{"formula": "NiCoAl", "sg": "F4̄3m, No. 216", "xc": "MACE-MPA-0 (machine-learned potential)", "volume of the conventional unit cell (Z = 4) [Å³]": 166.6}
{"formula": "SrSnBr₄", "sg": "P4/nmm, No. 129", "xc": "r2SCAN+rVV10", "cell volume (12 atoms) [Å³]": 373.1}
{"formula": "ZnCdGaIn₃O₈", "sg": "R3m, No. 160", "xc": "PBEsol", "unit cell volume (hexagonal axes) [Å³]": 532.9, "number of formula units Z": 3}
{"formula": "Pd3P2S8", "sg": "P-3m1", "xc": "LDA", "volume of the conventional unit cell [Å³]": 281.1, "number of atoms in the cell": 13}